We ran r²SCAN+U on Ca2BiMnO6 (space group Cmc21) (at 300 K) and found that its lattice contribution to the thermal conductivity is 2.0 W m⁻¹ K⁻¹, its lattice thermal conductivity without isotope scattering is 2.0 W m⁻¹ K⁻¹, its polycrystalline lattice thermal conductivity (100 nm grain size) is 1.5 W m⁻¹ K⁻¹, its thermal diffusivity due to phonons is 0.86 mm²/s, its volumetric heat capacity at constant volume is 2.27 MJ/(m³ K) and its anharmonic phonon line width in % of frequency (heat-capacity-weighted average) is 3.4.
We ran DFT-r2SCAN on orthorhombic CaTi2SnO6 (space group Amm2, No. 38) (at 600 K) and found that its lattice contribution to the thermal conductivity is 3.0 W m⁻¹ K⁻¹, its lattice thermal conductivity without isotope scattering is 3.0 W m⁻¹ K⁻¹, its polycrystalline lattice thermal conductivity (100 nm grain size) is 2.7 W m⁻¹ K⁻¹, its thermal diffusivity due to phonons is 1.0 mm²/s, its volumetric heat capacity at constant volume is 3.00 MJ/(m³ K) and its anharmonic phonon line width in % of frequency (heat-capacity-weighted average) is 5.7.